First-principles data

* Cu₂AlO₃ (space group Pmmn): r2SCAN+U+rVV10 bulk elastic modulus 122 GPa
* Ca3Rh4In4 (space group I-43m): r2SCAN reflectivity (450 nm) 46 %, reflectivity (550 nm) 45 %, reflectivity (633 nm) 57 %, reflectivity (650 nm) 59 %
* TiBr2 (space group C2/m), sheet, 1 layer: CHGNet 0.3.0+D3(BJ) (machine-learned potential) energy of cleavage 0.37 J m-2
* In2Te3 (space group Imm2), at 600 K: r2SCAN+rVV10 lattice thermal conductivity along the a axis within a single 100 nm grain 1.0 W/m·K, single-grain lattice thermal conductivity κl (b axis, 100 nm grain) 0.53 W/m·K, lattice contribution to the thermal conductivity along c within one grain of size 100 nm 0.45 W/m·K
* Ta₂Nb₅Pd₂ (space group P-1): r2SCAN bare intraband plasma frequency ħω_p 4.16 eV, smallest principal value of unscreened ħω_p 3.83 eV, lowest plasmon energy 13.01 eV, −ε1/ε2 at 633 nm 0.36, solar absorptance of an opaque sample 32 %, luminous transmittance of a 10 nm thick film 18 %
* GdBr₂I (space group Cmcm): PBEsol density 5.824 g/cm3, mean NN distance 2.964 angstrom, a 4.025 angstrom, b lattice parameter 13.91 angstrom, cell parameter along the c axis 9.045 angstrom, ⟨d⟩ from the Gd site to its 9 NNs 3.117 angstrom
* Y3AlS6 (space group Cmc21): r2SCAN NLO coefficient d_powder 4.24 pm/V, largest second-harmonic generation d coefficient for all-parallel polarisations 7.01 pm/V, Miller coefficient 0.041 pm/V
* BaBiAsO₆ (space group P312): r2SCAN density 6.156 g/cm3, mean NN distance 1.978 angstrom, a 5.277 angstrom, cell parameter along the c axis 5.785 angstrom, ⟨d⟩ from the Ba site to its 6 NNs 2.706 angstrom